First-principles data

We ran DFT (PBEsol) on trigonal Sc6O [P-31m] (-3% axial strain in the [0001] direction) and found that its lowest optical-branch frequency at the BZ center (negative for an imaginary mode) is 160.8 1/cm.
When rhombohedral YMgNi17 [R3m] is calculated with DFT (r2SCAN), the net magnetization is 0.49 T and the electron spin polarisation at ε_F is -67 %.
We ran DFT (r2SCAN) on rhombohedral Ba6Pt2S [R-3] and found that its DOS(E_F) (with SOC) is 0.75 per eV per atom.
We ran r2SCAN+U shifted to the HSE06 gap on rhombohedral SrCrTi(PO4)3 [R3c] and found that its direct absorption edge (α = 1 μm⁻¹) is 3.96 eV, its calculated energy difference ΔE (absorption onset minus band gap) is 0.05 eV, its direct absorption edge (α = 10 μm⁻¹) is 4.90 eV, its coefficient of direct absorption for 589 nm light is 0.00 per μm and its ideal solar cell efficiency for a 0.5 μm thick absorber with direct absorption only is 0.0 %.
When tetragonal Sr2NiSbO6 [I4/m] is calculated with r2SCAN+U, the ab-plane hole mass is 1.7 m_e and the c-axis hole mass m_h,c is 0.51 m_e.
We ran DFT (r2SCAN) on orthorhombic Ca2MgO3 [Immm] (under 3 GPa) and found that its cell parameter a is 3.213 angstrom, its unit-cell parameter b is 4.638 angstrom, its cell parameter along the c axis is 9.724 angstrom, its theoretical density is 3.494 g/cm³, its mean distance to the closest neighbouring atom is 2.227 angstrom and its shortest O–neighbor distance in the first coordination shell is 2.177 angstrom.
We ran WC on tetragonal MgScTa [I4mm] and found that its average DOS within approximately ±0.2 eV of the Fermi level is 0.607 states/eV per atom and its mean magnitude of the group velocity on the Fermi surface is 2.687 10⁵ m/s.
When orthorhombic NiAlF5 [Immm] is calculated with r2SCAN+U, the theoretical density is 3.78 g/cm³.
When BaRh2F12 [P-1] is calculated with r2SCAN+rVV10, the elastic constant C45 is 3.0 GPa, the elastic constant C46 is -1.3 GPa and the elastic constant C56 is -1.4 GPa.
When monoclinic Tl2PtBr4Cl2 [C2/m] is calculated with hybrid DFT (HSE06), the calculated minimum direct band gap is 2.16 eV, the calculated E_g (with SOC) is 1.98 eV and the calculated E_g^dir (with SOC) is 2.15 eV.
When orthorhombic InGaS3 [Cmc21] (uniaxial [100] strain of -3%, laterally clamped) is calculated with rVV10, the lowest optical-branch frequency at the BZ center (negative for an imaginary mode) is 40.51 1/cm.
When Ag2Ga4Al3 [C2/m] is calculated with DFT (r2SCAN), the interband contribution to ε_2 at 3 eV is 14 and the interband contribution to ε_2 at 5 eV is 2.7.
We ran r2SCAN with HSE06 band edges on the point defect Cl_O in apatite-type Ba5V3O12F (12i, frac. coords. 0.09 0.35 0.58, growth conditions minimizing the defect's E_form) (remark: further charges may be stable) and found that its ΔE_f(q = 0) with the Fermi energy at the VBM is 2.17 eV.
When the point defect In_Pb in orthorhombic Ca2Pb [Pnma] is calculated with DD-RSH-CAM, the charge-state transition level (1-/0) referenced to the VBM is 0.00 eV and the charge-state transition level (1-/0) under the CBM is 0.27 eV.
We ran r2SCAN+U on triclinic CuUF6 [P-1] and found that its E_form is -3.14 eV atom⁻¹.
When cubic MgCdCr4O8 [F-43m] is calculated with r2SCAN+U, the hull distance is 12 meV per atom and the theoretical density is 5.13 g/cm³.
When I-42d MgGeAs2(110)/Fd-3m Ge(110) is calculated with r2SCAN+rVV10, the ideal work of separation is 1.92 J/m2, the minimum atom–atom separation across the interface is 2.42 angstrom and the interfacial dipole shift is -0.37 eV.
We ran r2SCAN+rVV10 on a film of AgMg(110) on VB(101) (CrB structure) and found that its work of separation W_sep is 2.38 J/m2, its work of adhesion (lesser of the work of separation and twice the metal surface energy) is 2.18 J/m2, its angle of contact is 0 deg and its interlayer distance at the interface is 1.92 angstrom.
When Pd3Au5 [Cmmm] is calculated with DFT (r2SCAN), the E_form is -0.10 eV atom⁻¹.
We ran vdW-DF2 on tetragonal Li3NbO4 [I4/mmm] (ε_biax = +1.5% in the (110) plane, all other strains zero) and found that its elastic strain energy is 2.542 meV per atom and its average in-plane stress (tensile positive) is 3.223 GPa.
We ran HSE06+D3 on orthorhombic HgO (biaxial ε_∥ = +2%, (001) plane) and found that its lowest optical-branch frequency at the BZ center (negative for an imaginary mode) is 35.73 1/cm.
When KTaH2Cl8 [P-1] is calculated with r2SCAN+rVV10, the conduction-band effective mass at 18° from [1−1−1] is 3.9 m_e, the conduction-band effective mass at 11° from [111] is 5.5 m_e and the conduction-band effective mass at 10° from [01−1] is 6.9 m_e.
When rhombohedral Li3Cu3Ni2O8 [R-3m] (start: HSE06) is calculated with G₀W₀@HSE06, the bandgap from single-shot GW on top of HSE06 is 2.21 eV, the minimum spin-conserving direct band gap (HSE06+G0W0) is 2.22 eV and the VBM exchange splitting ΔE_ex (G₀W₀/HSE06) is 0.00 eV.
When monoclinic KNp(AsO4)2 [C2/m] is calculated with r2SCAN+U, the depth of the other spin channel's band edge below the valence band maximum is 0.30 eV and the opposite-spin conduction band edge above the CBM is 0.80 eV.